Computed values

With PBEsol, we obtain for cubic LiHfPtGa [F-43m, no. 216] a C44 of 112.1 GPa, a median photon energy of the optical transitions of 3.278 eV, a ν (Hill average) of 0.289, an aggregate compressional wave velocity VP of 4.487 km/s, a polycrystalline shear wave velocity of 2.444 km/s and an elastic Debye temperature θD of 328.1 K. With r2SCAN, we obtain for hexagonal La2MgAl3 [P63/mmc, no. 194] an elastic stiffness C11 of 123 GPa, an elastic stiffness C12 of 28.8 GPa, an elastic stiffness C13 of 31.4 GPa, an elastic stiffness C33 of 131 GPa and an elastic stiffness C44 of 47.0 GPa. Calculations on a hydrogen interstitial in chalcopyrite BeSnAs2 [I-42d, no. 122] with r²SCAN+rVV10, against HSE06's band edges yield a donor energy level below the bottom of the conduction band of 0.46 eV, a defect acceptor level above the valence band edge of 0.86 eV, a depth of the defect's deepest level from the nearer band edge of 0.46 eV and a H⁺ interstitial formation energy at the valence band edge of 1.38 eV. Calculations on monoclinic Ca3Rh4Ga2 [C2/m, no. 12] with r2SCAN yield a plasma frequency ωp of 3.18 eV, a root-mean-square Fermi velocity of 4.20 ×10⁵ m/s, a ρλ of 22.8 ×10⁻¹⁶ Ω m², a min. plasma freq. of 2.19 eV, a maximum plasma frequency of 4.10 eV and an electrical resistivity times electron mean free path (ρ·λ) for transport along the best axis of 14.6 ×10⁻¹⁶ Ω m². With PBEsol, we obtain for tetragonal Au3AgNi2 [P4/mmm, no. 123] a lowest optical-branch frequency at the BZ center (negative for an imaginary mode) of 58.97 1/cm. With HSE06, we obtain for a magnesium substitutional on gallium in cubic K2LiGaF6 [Fm-3m, no. 225] (remark: further charges may be stable) an acceptor ionization energy (0/-) of 1.36 eV and a charge-state transition level (0/-) under the CBM of 7.67 eV. Calculations on Pb2O3 [Pnma] with r2SCAN (remark: has imaginary modes) yield an ion-clamped dielectric constant of 8.31, a RI of 2.88, a double refraction of 0.054, a reflectivity below the band gap of 0.235, an electronic dipole polarizability of 12.7 Å³ per formula unit and a highest LO frequency of the IR-active modes of 555 1/cm. With r2SCAN, we obtain for CsNdNb2O7 [P4/mmm] an electron band mass of 0.53 m_0. With r2SCAN, we obtain for orthorhombic Ti2GaGe3 [C222, no. 21] a bulk modulus K of 119 GPa. Calculations on trigonal LuPdAl [P31m, no. 157] with r2SCAN yield an average DOS within approximately ±0.4 eV of the Fermi level of 0.581 states/eV per atom. Calculations on orthorhombic Y5Mg2Ni2 [Cmce, no. 64] with r2SCAN yield a formation energy from the elements of -0.13 eV per atom. With r2SCAN, we obtain for tetragonal Ti4Ni5Ga [P4/mmm, no. 123] a formation energy from the elements of -0.38 eV per atom. Calculations on Ta3InC [Cmcm] with r2SCAN yield a 2p orbital population per C atom (occupied states) of 3.2 and a carbon 2p band centre (filled states only, Fermi level at zero) of -5.04 eV. Calculations on tetragonal MoIr2Zn [P4/mmm, no. 123] with vdW-DF-cx yield a lowest optical-branch frequency at the BZ center (negative for an imaginary mode) of 115.8 1/cm. With r2SCAN, we obtain for hexagonal PtZn2In [P63/mmc, no. 194] a Pt 5d PDOS at EF (states/eV/Pt atom) of 0.14, a Zn 3d PDOS at EF (states/eV/Zn atom) of 0.007, an In 5s PDOS at EF (states/eV/In atom) of 0.055 and an In 5p PDOS at EF (states/eV/In atom) of 0.39. With LDA, we obtain for monoclinic ordered Ba0.2Ca0.8O [C2/m, no. 12] a V/N of 14.4 A^3/atom.